Crystal  Space group  Functional  Result
MgZnSe2  Pmma  DFT (PBEsol)  electron effective mass m* 0.12 m_0
Ti₃W₅ intermetallic  Im3̄m, no. 229  hybrid DFT (HSE06)  formation enthalpy 0.10 eV per atom